Simulation summary

| formula | space group | method | enthalpy of formation [eV per atom] |
|---|---|---|---|
| V2Cr2Al | R-3m | r²SCAN | -0.1 |
| CaPbTi2O6 | Pmn21 | r2SCANh | -3.0 |